When BeCr$_2$Se$_4$ in Fd$\bar{3}$m is calculated with r2SCAN, the distance to the next valence band of its spin is 0.00 eV. We ran r2SCAN+rVV10 on C28H32MnN10O8 in P-1 and found that its distance to the next valence band of its spin is 0.26 eV and its distance to the valence top of the other spin is 1.80 eV. When PbCu$_2$MnCl$_6$ in R$\bar{3}$ is calculated with r2SCAN+U, the distance to the next valence band of its spin is 0.00 eV. We ran r2SCAN+U+rVV10 on LiFeBr$_4$ in I$\bar{4}$ and found that its distance to the next valence band of its spin is 0.04 eV.